DFT results

LaSc6Zr2 [P-6m2]
functional: r²SCAN
average Bader volume of La: 32.1 Å3
average Bader volume of Sc: 21.5 Å3
average Bader volume of Zr: 34.4 Å3

YZr2Cu [P4mm]
functional: r²SCAN
real relative permittivity (n² − k²) at 633 nm: -7.4
imaginary permittivity ε″ at 633 nm: 20

Br4 Cu1 Fe1 [C222_1]
functional: r²SCAN+U+rVV10
energy above the convex hull: 87 meV/atom
crystal density: 4.29 g/cm³

Al2 As1 B1 P2 [I-4m2]
functional: GGA-PBEsol
average electron effective mass: 0.31 m_0

Al10 V1 [Fd-3m]
functional: r²SCAN
modulus of rigidity (G): 52.0 GPa
modulus of elasticity: 132 GPa
Poisson's ratio (μ): 0.27
crystal density: 2.89 g/cm³
bulk modulus of elasticity: 96.1 GPa
universal anisotropy index A^U: 0.81
observed: density = 2.79 g/cm³ (pycnometric)

As1 Cd1 Ge1 P1 Sn1 [P1]
functional: r²SCAN
θD from the mean sound velocity: 266.9 K

Ag1 Bi1 Cs10 Cu4 Nb4 Te20 [C2]
functional: r²SCAN
cell volume per atom: 41 Å^3/atom

Mn2 O8 Pa1 Ta1 [Imm2]
functional: r²SCAN+U
magnitude of the Mn spin magnetic moment with spin-orbit coupling: 3.18 μB
net spin magnetic moment including spin–orbit interaction: 8.00 μB per formula unit